Calculated properties

Ag3In2Sn [Cmcm] by r2SCAN → unscreened plasma energy of free electrons 6.55 eV, least unscreened plasma energy over polarisations 6.16 eV, lowest plasmon 10.59 eV, plasmonic quality −ε1/ε2 at 633 nm 1.1, sunlight absorbed by an opaque piece 22 %, daylight through a 10 nm film 20 %
Mg2HgZnS4 [I-42m], vacant mercury site by r2SCAN with HSE06 band edges → emission width at 300 K (electron capture at charge -1) 0.42 eV
CsK2CuS2 [Pnnm] by r2SCAN+rVV10 → hole mass (along a) 2.3 m_e, hole mass (along b) 3.1 m_e, hole mass (along c) 15 m_e
(11-20) Ti5Si3B surface [P6_3/mcm] by r2SCAN → surface energy 2.2 J/m²
BeCuInSe3 [Cm] by r2SCAN → shear modulus (Hill average) 30.24 GPa, Young's modulus (Hill average) 78.75 GPa, Poisson's ratio (Hill average) 0.302, longitudinal speed of sound in a polycrystal 4.459 km/s, transverse speed of sound in a polycrystal 2.374 km/s
C18H20N4O8 [P-1] by r2SCAN+rVV10 → mean Bader charge (C) 0.30 e, mean Bader charge (H) 0.16 e, mean Bader charge (O) -0.84 e, mean Bader charge (N) -0.49 e
Ca5Ag2Sn [I4/mcm] by r2SCAN → mean Bader charge (Ca) 1.29 e, mean Bader charge (Ag) -1.84 e, mean Bader charge (Sn) -2.76 e
Y4Al4O11 [Pm] by r2SCAN (remark: signs depend on the cell's orientation) → electrons' part of the Pockels coefficient (r11) 0.24 pm/V, electrons' part of the Pockels coefficient (r33) 0.54 pm/V, electrons' part of the Pockels coefficient (r31) -0.60 pm/V, electrons' part of the Pockels coefficient (r51) 1.17 pm/V, electrons' part of the Pockels coefficient (r13) 1.17 pm/V, electrons' part of the Pockels coefficient (r53) -0.56 pm/V
FePt2Sn4 [P-1], Ru substituting for Fe, 1 in 4 by r2SCAN → lattice constant a 4.282 Å, lattice constant b 4.300 Å, lattice constant c 9.523 Å, mean distance from the doped site to its 8 nearest neighbours 2.728 Å, change in volume per atom 0.186 %
(11-20) HgZn3S4 surface [P3m1], 9.6 Å film by HISS → surface ionization energy 6.8 eV
TbGa2 [P6/mmm], Ga_i diffusion, path: the easiest that leads in all three directions by r2SCAN on a learned potential's paths → migration barrier in all three directions 0.94 eV
RaInP [Pnma] by r2SCAN+rVV10 → interband ε2 (3 eV) 12, interband ε2 (5 eV) 6.3
RbCu2SnF8 [P-1] by r2SCAN → site moments (Cu) 0.42 μB
a-Hf0.85Lu0.15O1.172N0.502 by r2SCAN (remark: a learned potential made the glass) → static dielectric constant 20.8
Sr2Zn2Ga [C2/c] by r2SCAN → permittivity at 633 nm (ε1) -9.3, permittivity at 633 nm (ε2) 15
V0.733Nb0.267B [Cmcm], random substitutional alloy by r2SCAN → volume 10 Å³ per atom
Ti2V2O7 [C2/m] by r2SCAN+U → energy of formation -2.9 eV per atom
NiSi2(110) (Fm-3m)/ZnSiN2(010) (Pna2_1) interface by r2SCAN+rVV10 with HSE06 band edges (remark: this method failed a lab check: a barrier's change between two metals on one substrate) → electron barrier 2.01 eV, hole barrier 2.87 eV
orthorhombic IrSi, oxygen at an interstitial site by r2SCAN → volume that one added O atom takes up 10.1 Å³, change of the cell's net moment with one O atom added 0.00 μB
CaSc3Pt4 [P4/mmm] by r2SCAN → mean interband ε2 from 800 to 2500 nm 15
SrCdZnO3 [P2_1/m] by r2SCAN → energy of formation -1.9 eV per atom
K2Sn2Se5 [C2/c] by r2SCAN+rVV10 → nearest neighbours (Sn–Se) 2.54 Å, nearest neighbours (K–Se) 3.25 Å
SrLiZn2Ga [Imm2] by PBEsol → energy of formation -0.2 eV per atom
CuAlSe2(101) (I-42d)/CaNb2O4(100) (Pbcm) by r2SCAN+rVV10 → work of separation 0.98 J/m², shortest distance across 2.61 Å, interface dipole 0.94 eV